Computed values

r2SCAN+rVV10 run on GdBiCuO4 (I4mm) finished: volume of the unit cell = 186.3 Å³, number of atoms in the cell = 14
RPBE run on Na3As-type Na3P finished: volume of the unit cell (Z = 2) = 197.9 Å³, volume per atom = 24.74 Å³
r2SCAN run on BaAg2S2 (P-3m1, No. 164) finished: volume of the unit cell = 120.5 Å³, number of atoms in the cell = 5
r2SCAN+rVV10 run on Tl2CrPaSe4 (P2/m, No. 10) finished: volume of the unit cell (Z = 1) = 213.9 Å³